DFT results

crystal & space group & case & method & dilute heat of solution of Cu [eV] & solution enthalpy ΔH_sol of Cu at the solid solubility limit [eV] & misfit volume of Cu [Å³] & change in heat of solution ΔH_sol on going from the elemental reference to saturation [eV] \\
\hline
Co21Al2B6 & Fm-3m & dilute Cu solute & DFT (r2SCAN) & 0.12 & 0.12 & -0.2 & 0.00 \\
Zr2Mo3C5 & P63/mmc & dilute Cu dopant & DFT (r2SCAN) & 1.56 & 1.56 & 8.9 & 0.00 \\
FeCo2B & Pnma & dilute Cu solute & DFT (r2SCAN) & 0.30 & 0.30 & -0.3 & 0.00 \\